DFT results

PdTe2 [P-3m1], at 1 GPa by GGA-PBE -> average DOS within approximately ±0.2 eV of the Fermi level 0.497 states/eV per atom, average Fermi velocity 6.428 10⁵ m/s
tetragonal Ge1 Ir4 P1 [#123] by r2SCAN, for the best-conducting or the mean polarisation -> lowest plasmon energy for the most conductive or the average polarisation 22.44 eV
hexagonal As1 Ba1 K1 [#194] by r2SCAN+rVV10 -> net magnetic moment μ 0.00 μB per atom
hexagonal TiP (titanium(III) phosphide) [#194] by r2SCAN meta-GGA -> density ρ 4.13 g/cc, decomposition energy (negative if stable) 47 meV/atom, cohesive energy 5.30 eV per atom, density of states at the Fermi level 0.74 per eV per atom [measured: TiP (phase not stated): density = 4.08 g/cm³ (hexagonal)]